With HSE, we obtain for HfZn7 (Fm-3m) a softest optical mode frequency at q = 0 (negative if unstable) of 34.30 cm-1.
With PET-MAD-S 1.6 (machine-learned potential), we obtain for Cs2CaCd2Te4 (C2/m) a softest optical mode frequency at q = 0 (negative if unstable) of 41.93 cm-1.